compound  symmetry  theory  result
NiAs-type MnSe  P63/mmc  PBE+U  volume of the unit cell 84.38 Å³; number of atoms in the cell 4
Ni$_{7}$Si  Fm-3m  r2SCAN meta-GGA  unit cell volume (Z = 4) 335.7 Å³
Nb3MoSeS7  R3m  r²SCAN+rVV10  cell volume V (hexagonal axes, 36 atoms) 703.4 Å³
Heusler PrAg2In  -  r2SCAN meta-GGA  volume of the conventional unit cell 361.8 Å³; number of formula units Z 4; volume per atom 22.61 Å³
CaMoO$_{4}$  P4/nbm  HSE06 hybrid DFT  cell volume V 156.1 Å³; number of formula units Z 2
Hf2RuAl3  R-3m  rev-vdW-DF2  unit-cell volume (hexagonal axes, Z = 3) 300.7 Å³
Cs4VPo4  P42/nmc  r²SCAN+rVV10  unit cell volume 921.4 Å³; number of atoms in the cell 18; volume per atom 51.19 Å³
YPd  Pnma  BEEF-vdW  unit-cell volume 182.5 Å³; number of formula units Z 4